DFT results

| Crystal | Space group | Functional | Result |
|---|---|---|---|
| monoclinic FrAt2 | C2/m | r2SCAN+rVV10 | electron density of states mass 2.1 m_e; effective density of conduction states at 300 K 7.4e+19 per cm³; distance to the next conduction band 1.93 eV; hole mass 0.20 m_e; hole density of states mass 4.0 m_e; effective density of valence states at 300 K 2e+20 per cm³ |
| orthorhombic KSrBi | Pnma | r2SCAN+rVV10 | electron density of states mass 0.16 m_e; effective density of conduction states at 300 K 1.6e+18 per cm³; distance to the next conduction band 0.87 eV; hole mass 2.4 m_e; hole density of states mass 5.9 m_e; effective density of valence states at 300 K 3.6e+20 per cm³ |
| ZnN4H8Te | P21 | r2SCAN+rVV10 | electron density of states mass 0.73 m_e; effective density of conduction states at 300 K 1.6e+19 per cm³; distance to the next conduction band 0.36 eV; hole mass 5.2 m_e; hole density of states mass 6.9 m_e; effective density of valence states at 300 K 4.6e+20 per cm³ |
| CH3CsN2O | P212121 | r2SCAN+rVV10 | electron density of states mass 0.81 m_e; effective density of conduction states at 300 K 1.8e+19 per cm³; distance to the next conduction band 0.63 eV; hole mass 7.2 m_e; hole density of states mass 5.7 m_e; effective density of valence states at 300 K 3.4e+20 per cm³ |
| orthorhombic NiAlF5 | Immm | r2SCAN+U | electron density of states mass 36 m_e; effective density of conduction states at 300 K 5.5e+21 per cm³; distance to the next conduction band of its spin 0.34 eV; hole mass 7.7 m_e; hole density of states mass 8.9 m_e; effective density of valence states at 300 K 6.6e+20 per cm³ |
| monoclinic AuSbOSe | P2_1 | DFT (r2SCAN) | electron density of states mass 1.8 m_e; effective density of conduction states at 300 K 6.1e+19 per cm³; distance to the next conduction band 0.27 eV; hole mass 1.2 m_e; hole density of states mass 1.4 m_e; effective density of valence states at 300 K 4.2e+19 per cm³ |
| triclinic C28H22Cl2CuN6O2S2 | P-1 | r2SCAN+rVV10 | electron density of states mass 7.2 m_e; effective density of conduction states at 300 K 4.9e+20 per cm³; distance to the next conduction band of its spin 0.91 eV; distance to the conduction bottom of the other spin 0.99 eV; hole mass 8.0 m_e; hole density of states mass 4.2 m_e |
| Li2MnCrO4 | C2/c | r2SCAN+U | electron density of states mass 5.6 m_e; effective density of conduction states at 300 K 3.3e+20 per cm³; distance to the next conduction band of its spin 1.23 eV; hole mass 2.6 m_e; hole density of states mass 6.1 m_e; effective density of valence states at 300 K 3.8e+20 per cm³ |
| monoclinic CsGdFeO3 | P2_1/m | r2SCAN+U | electron density of states mass 1.5 m_e; effective density of conduction states at 300 K 4.4e+19 per cm³; distance to the next conduction band of its spin 0.01 eV; hole mass 4.3 m_e; hole density of states mass 6.2 m_e; effective density of valence states at 300 K 3.9e+20 per cm³ |
| Ca6Bi2AsP | P21/c | r2SCAN+rVV10 | electron density of states mass 0.22 m_e; effective density of conduction states at 300 K 2.7e+18 per cm³; distance to the next conduction band 0.02 eV; hole mass 0.65 m_e; hole density of states mass 0.71 m_e; effective density of valence states at 300 K 1.5e+19 per cm³ |
| rhombohedral SrMoF6 | R-3 | r2SCAN+U | electron density of states mass 9.4 m_e; effective density of conduction states at 300 K 7.3e+20 per cm³; distance to the next conduction band of its spin 3.33 eV; distance to the conduction bottom of the other spin 1.14 eV; hole mass 18 m_e; hole density of states mass 15 m_e |
| Rb2WBr4Cl2 | C2/m | r2SCAN+U+rVV10 | electron density of states mass 4.2 m_e; effective density of conduction states at 300 K 2.2e+20 per cm³; distance to the next conduction band of its spin 1.01 eV; hole mass 2.7 m_e; hole density of states mass 2.6 m_e; effective density of valence states at 300 K 1e+20 per cm³ |
| orthorhombic Ba2LaZnSe5 | Cmc2_1 | r2SCAN+rVV10 | electron density of states mass 5.7 m_e; effective density of conduction states at 300 K 3.4e+20 per cm³; distance to the next conduction band of its spin 0.00 eV; hole mass 1.6 m_e; hole density of states mass 1.9 m_e; effective density of valence states at 300 K 6.7e+19 per cm³ |
| monoclinic Cd2NiTeO6 | P2_1/c | r2SCAN+U | electron density of states mass 0.25 m_e; effective density of conduction states at 300 K 3.1e+18 per cm³; distance to the next conduction band of its spin 1.38 eV; hole mass 3.0 m_e; hole density of states mass 3.9 m_e; effective density of valence states at 300 K 1.9e+20 per cm³ |
| orthorhombic SrV2O5 | Pmmn | r2SCAN+U | electron density of states mass 9.3 m_e; effective density of conduction states at 300 K 7.1e+20 per cm³; distance to the next conduction band of its spin 0.00 eV; hole mass 7.6 m_e; hole density of states mass 16 m_e; effective density of valence states at 300 K 1.6e+21 per cm³ |
| orthorhombic RbKAgAs | Ama2 | r2SCAN+rVV10 | electron density of states mass 0.64 m_e; effective density of conduction states at 300 K 1.3e+19 per cm³; distance to the next conduction band 0.04 eV; hole mass 3.8 m_e; hole density of states mass 6.0 m_e; effective density of valence states at 300 K 3.7e+20 per cm³ |
| Tl2Mn(H2P2O7)2·2H2O | P-1 | r2SCAN+U | electron density of states mass 1.5 m_e; effective density of conduction states at 300 K 4.6e+19 per cm³; distance to the next conduction band of its spin 0.01 eV; distance to the conduction bottom of the other spin 0.01 eV; hole density of states mass 11 m_e; effective density of valence states at 300 K 9.6e+20 per cm³ |
| CaIn2HfO6 | R3 | DFT (r2SCAN) | electron density of states mass 0.37 m_e; effective density of conduction states at 300 K 5.7e+18 per cm³; distance to the next conduction band 2.56 eV; hole mass 5.5 m_e; hole density of states mass 19 m_e; effective density of valence states at 300 K 2.1e+21 per cm³ |
| monoclinic LiTl3O2 | C2/m | r2SCAN+rVV10 | electron density of states mass 1.1 m_e; effective density of conduction states at 300 K 2.8e+19 per cm³; distance to the next conduction band 0.76 eV; hole mass 1.3 m_e; hole density of states mass 2.4 m_e; effective density of valence states at 300 K 9.4e+19 per cm³ |
| Rb3KAg2As2 | Pm | r2SCAN+rVV10 | electron density of states mass 0.53 m_e; effective density of conduction states at 300 K 9.7e+18 per cm³; distance to the next conduction band 0.11 eV; hole mass 4.0 m_e; hole density of states mass 7.5 m_e; effective density of valence states at 300 K 5.2e+20 per cm³ |